{"formula": "cubic LiO", "sg": "F-43m", "xc": "DFT (LDA)", "unit cell volume (8 atoms) [Å³]": 82.00}
{"formula": "rhombohedral CaFeF6", "sg": "R-3", "xc": "CHGNet 0.3.0 (machine-learned potential)", "conventional cell volume (hexagonal axes, Z = 3) [Å³]": 392.0}
{"formula": "rhombohedral BaCa6V4O17", "sg": "R-3m", "xc": "DFT-r2SCAN", "unit cell volume (hexagonal axes) [Å³]": 1189, "number of atoms in the cell": 84}
{"formula": "hexagonal PaCuGe", "sg": "P-6m2", "xc": "DFT-r2SCAN", "cell volume V (Z = 1) [Å³]": 56.82}
{"formula": "HfTa3Ti6Ir2", "sg": "R3m", "xc": "vdW-DF3-opt2", "unit cell volume (hexagonal axes) [Å³]": 602.3, "number of atoms in the cell": 36}
{"formula": "orthorhombic Cs4F3Br", "sg": "Pmmm", "xc": "DFT-HSE06", "unit cell volume [Å³]": 272.3, "number of formula units Z": 1}
{"formula": "rhombohedral Mg2PtAuSnSb", "sg": "R3m", "xc": "r2SCAN+rVV10", "cell volume (hexagonal axes, Z = 3) [Å³]": 382.7}
{"formula": "PdAg4Cd2In", "sg": "R-3m", "xc": "PET-OMat-S (machine-learned potential)", "unit cell volume (hexagonal axes) [Å³]": 454.4, "number of atoms in the cell": 24}
{"formula": "monoclinic Ba2SO5", "sg": "C2", "xc": "DFT-HSE06", "unit cell volume [Å³]": 293.4, "number of formula units Z": 2}
{"formula": "CsGaTe2", "sg": "I-42d", "xc": "r2SCAN+rVV10", "unit cell volume [Å³]": 618.4, "number of formula units Z": 4, "volume per atom [Å³]": 38.65}
{"formula": "hexagonal PrPdSb", "sg": "P6_3/mmc", "xc": "DFT-r2SCAN", "cell volume V (Z = 2) [Å³]": 149.2}
{"formula": "monoclinic RbV3O6", "sg": "P2_1/c", "xc": "r2SCAN+U", "conventional cell volume [Å³]": 303.2, "number of formula units Z": 2}
{"formula": "tetragonal ScMgPt2Al", "sg": "I-4m2", "xc": "r2SCAN+SOC", "unit cell volume [Å³]": 177.9, "number of formula units Z": 2}
{"formula": "ScRuB", "sg": "P-62m", "xc": "PET-MAD-S 1.6 (machine-learned potential)", "cell volume (Z = 3) [Å³]": 116.8, "volume per atom [Å³]": 12.97}
{"formula": "orthorhombic AgInS2", "sg": "Pmn2_1", "xc": "DFT-PBEsol", "unit-cell volume (Z = 2) [Å³]": 192.9}
{"formula": "orthorhombic FrK2PtO2", "sg": "Pnnm", "xc": "DFT-r2SCAN", "volume of the unit cell (Z = 2) [Å³]": 301.0}
{"formula": "Ru2GeSi", "sg": "Pmn21", "xc": "MACE-MPA-0 (machine-learned potential)", "unit cell volume [Å³]": 115.2, "number of formula units Z": 2, "volume per atom [Å³]": 14.39}
{"formula": "orthorhombic TaCo", "sg": "Pnma", "xc": "PET-OMat-S (machine-learned potential)", "unit cell volume (8 atoms) [Å³]": 114.9}
{"formula": "cubic Ba3SnO5", "sg": "P-43m", "xc": "DFT-HSE06", "volume of the conventional unit cell (Z = 1) [Å³]": 184.7, "volume per atom [Å³]": 20.52}
{"formula": "tetragonal Sc2Co", "sg": "I4/mcm", "xc": "rev-vdW-DF2", "unit cell volume [Å³]": 217.7, "number of formula units Z": 4, "volume per atom [Å³]": 18.14}
{"formula": "ZnMoTeO6", "sg": "P21212", "xc": "DFT-PBE", "conventional cell volume (18 atoms) [Å³]": 257.0, "volume per atom [Å³]": 14.28}
{"formula": "rhombohedral TiWN2", "sg": "R-3m", "xc": "DFT-PBEsol", "volume of the unit cell (hexagonal axes) [Å³]": 115.3, "number of formula units Z": 3}
{"formula": "rhombohedral W13Mo3S31", "sg": "R3m", "xc": "r2SCAN+rVV10", "unit cell volume (hexagonal axes) [Å³]": 2586, "number of formula units Z": 3}
{"formula": "RhIr2Pt6", "sg": "Fmmm", "xc": "DFT-r2SCAN", "unit cell volume (Z = 4) [Å³]": 537.8}